- GdCrO4 (space group No. 98): r2SCAN+U ΔE_hull 0.0 meV atom⁻¹, ρ_calc 5.56 g/cc
- amorphous Ge44Ga20Se36: r2SCAN+rVV10 (remark: a learned potential made the glass) density d 4.95 g/cc
- LaNiAgSi2(100) surface (space group No. 129), 4.2 Å thick film: HSE06 hybrid DFT calculated band gap 0.00 eV
- HfScTi2P2 (space group No. 99): GAM average DOS within approximately ±0.4 eV of the Fermi level 0.563 states/eV per atom, formation energy referenced to the P4/nmm phases of ScTiP and HfTiP 1.985 meV atom⁻¹